The (001) facet of AuPd$_{3}$Cr [#15] (9.0 Å thick film) was studied in r²SCAN (remark: not the ground state), where its work function equals 4.92 eV.

Within r²SCAN, the (10$\bar{1}$3) facet of Al$_{3}$Tc$_{3}$Zr$_{2}$Sc$_{4}$ [#164] is found to have a work function of 3.63 eV.

The (130) surface of Sc3AuN [Imma] was studied in r²SCAN, where its work function equals 3.04 eV.

The (31$\bar{1}$) facet of Zr$_{2}$Hf$_{2}$N$_{3}$ [#12] was studied in r²SCAN, where its work function equals 2.85 eV.

The (100) facet of AgNi$_{4}$Zr [#216] (terminated by half a plane of Ag, with 2 Ni beneath) was studied in r²SCAN, where its work function equals 4.64 eV.

The (30-31) surface of Au5Tl [P6/mmm] was studied in r²SCAN, where its work function equals 4.38 eV.

Within r²SCAN, the (0001) facet of Al$_{3}$IrY$_{10}$ [#194] (terminated by half a plane of Y, with 3 Y beneath) is found to have a work function of 2.88 eV.

The (0001) facet of FeZr$_{5}$Sb$_{3}$ [#193] (Zr$_{2}$Fe-terminated, with Zr$_{3}$Sb$_{3}$ beneath) was studied in r²SCAN, where its work function equals 3.29 eV.

Measurements on VO2 (P21/c) find a work function of 4.81 eV. The (100) surface of VO2 [I4/m] (10.0 Å film) was studied in SOGGA, where its work function equals 5.45 eV.

The (110) facet of Al$_{2}$NiNb [#123] (10.1 Å thick film) was studied in r2SCAN+rVV10, where its work function equals 4.45 eV.

The (110) facet of cubic Laves phase Ir$_{2}$Sc (terminated by half a plane of Ir, with ScIr beneath) was studied in r²SCAN, where its work function equals 4.34 eV.

Within r2SCAN+rVV10, a (10-10)-oriented HoRh3Ge7 surface [R-3c, rhombohedral] is found to have a work function of 4.53 eV.

Within r²SCAN, the (02$\bar{2}$1) facet of Cu$_{3}$RhMg$_{2}$ [#166] is found to have a work function of 4.07 eV.

Within r²SCAN, the (001) surface of CoNi3 [Pmmm] (ending in Ni over Ni and Co) is found to have a work function of 4.33 eV.

A (110)-oriented film of Zn$_{4}$Ca$_{5}$Ge (roughly 10 angstroms thick, using the ordered phase's crystallographic axes, outermost calcium atoms replaced by strontium) was studied in rev-vdW-DF2, where its work function equals 2.78 eV.

The (100) facet of PtCs$_{8}$ [#87] was studied in r²SCAN, where its work function equals 2.05 eV.